Simulation summary

crystal, symmetry, functional, result
Al3Ga3Ni10, No. 6, r²SCAN, unit-cell volume 182.4 Å³; number of formula units Z 1; volume per atom 11.40 Å³
Sr2Ag6AlGa3, P-6m2, PET-OMat-S (machine-learned potential), volume of the unit cell 256.1 Å³; number of formula units Z 1
Co3CuO4, No. 63, r²SCAN+U, volume of the conventional unit cell (32 atoms) 313.0 Å³
Co3CaB2, No. 191, PBEsol, unit cell volume 62.60 Å³; number of formula units Z 1
ZrTe2, P21/m, r²SCAN, volume of the conventional unit cell (6 atoms) 178.5 Å³
GaAlSb2, R3m, MS0, unit-cell volume (hexagonal axes) 350.7 Å³; number of formula units Z 3
NpSc2O6, No. 136, r²SCAN+U, conventional cell volume (18 atoms) 229.7 Å³
Nb2BiYO8, No. 82, HSE06, volume of the conventional unit cell 307.8 Å³; number of formula units Z 2; volume per atom 12.82 Å³